According to HSE06, KNaGa2O4 [C2] has a unit-cell volume (32 atoms) of 450.9 Å³.
According to PBE, Ni3As [Pm-3m] has a unit cell volume of 46.48 Å³, a number of atoms in the cell of 4 and a volume per atom of 11.62 Å³.
According to PBE, B3 TiC has a volume of the conventional unit cell (8 atoms) of 105.8 Å³.
At the PBE+D3(BJ) level, W3MoSe4Te3S [Pm] shows a unit cell volume of 254.0 Å³ and a number of formula units Z of 1.
At the PBEsol level, Lu3C2 [P-3m1] shows a cell volume (5 atoms) of 91.13 Å³.
According to PET-OMat-S (machine-learned potential), ErNiAs [F-43m] has a unit cell volume (12 atoms) of 221.4 Å³.
According to MS0, V2Cr3Ru [R-3m] has a cell volume (hexagonal axes) of 229.8 Å³ and a number of formula units Z of 3.
At the r²SCAN+D3(BJ)-ATM level, Sb2O3 [Fdd2] (remark: doubtful: it relaxed to a cell whose proportions differ from the given one's by over 8%) shows a volume of the conventional unit cell of 840.0 Å³ and a number of atoms in the cell of 40.